DFT results

- TlVO2(SO4)·3H2O [#4]: r2SCAN shifted to the HSE06 gap refractive index at 589 nm (along a) 1.77, refractive index at 589 nm (along b) 1.82, refractive index at 589 nm (perpendicular to the ab plane) 1.90
- C9H12ClCuN5O6 [#2]: r2SCAN+rVV10 shifted to the HSE06 gap refractive index at 589 nm (at 17° from b) 1.55, refractive index at 589 nm (at 15° from a) 1.77, refractive index at 589 nm (at 13° from c) 2.04
- Dion–Jacobson layered perovskite CsBiNb2O7: r2SCAN shifted to the HSE06 gap refractive index at 589 nm (along a) 2.18, refractive index at 589 nm (along b) 2.18, refractive index at 589 nm (along c) 2.15
- TeSe2 [#166]: r2SCAN+rVV10 shifted to the HSE06 gap refractive index at 589 nm (across c) 5.72, refractive index at 589 nm (along c) 5.38
- erbium chromium oxide (ErCrO4) [#98]: r2SCAN+U shifted to the HSE06 gap refractive index at 589 nm (across c) 2.49, refractive index at 589 nm (along c) 2.62
- lead mercury telluride (Pb3HgTe4) [#123], at p = 8 GPa: SCAN (remark: doubtful) refractive index at 589 nm 4.039
- ordered GaSe0.5S0.5 [#164]: r2SCAN+rVV10 shifted to the HSE06 gap refractive index at 589 nm (across c) 2.76, refractive index at 589 nm (along c) 2.77
- yttrium hafnium sulfide (Y2HfS5) [#62]: r2SCAN shifted to the HSE06 gap refractive index at 589 nm (along a) 2.95, refractive index at 589 nm (along b) 3.01, refractive index at 589 nm (along c) 2.96
- CdC7H2O6·3H2O [#1]: r2SCAN shifted to the HSE06 gap refractive index at 589 nm (at 49° from c) 1.49, refractive index at 589 nm (at 31° from b) 1.77, refractive index at 589 nm (at 43° from c) 1.94
- Th2PuN5 [C2/c]: r2SCAN shifted to the HSE06 gap refractive index at 589 nm (perpendicular to the ab plane) 3.45, refractive index at 589 nm (along b) 3.81, refractive index at 589 nm (along a) 3.85
- thallium cadmium bromide (Tl2CdBr8) [#12]: r2SCAN+rVV10 shifted to the HSE06 gap refractive index at 589 nm (along b) 2.17, refractive index at 589 nm (perpendicular to the ab plane) 2.25, refractive index at 589 nm (along a) 2.33
- GdGaGe2O7 [#14]: r2SCAN shifted to the HSE06 gap refractive index at 589 nm (at 40° from a) 1.84, refractive index at 589 nm (at 12° from c) 1.86, refractive index at 589 nm (along b) 1.90
- thallium copper titanium telluride (Tl2Cu2TiTe4) [#21]: r2SCAN+rVV10 shifted to the HSE06 gap refractive index at 589 nm (along a) 4.52, refractive index at 589 nm (along b) 4.91, refractive index at 589 nm (along c) 4.85
- Rb4PoSe [#123]: r2SCAN+rVV10 shifted to the HSE06 gap refractive index at 589 nm (across c) 2.05, refractive index at 589 nm (along c) 2.06
- Ba2GeTe2F2 [#115]: r2SCAN+rVV10 shifted to the HSE06 gap refractive index at 589 nm (across c) 3.43, refractive index at 589 nm (along c) 3.05
- Rb2GdTbTe4 [P-3m1]: r2SCAN+rVV10 shifted to the HSE06 gap refractive index at 589 nm (across c) 2.91, refractive index at 589 nm (along c) 2.63